compound & space group & functional & result \\
\hline
Pd$_3$Li$_2$B & #212 & r²SCAN & imaginary part of the interband dielectric function at 3 eV 9.9; imaginary part of the interband dielectric function at 5 eV 3.7 \\
AlFe$_{14}$Ge & #65 & r²SCAN & formation enthalpy -0.05 eV per atom \\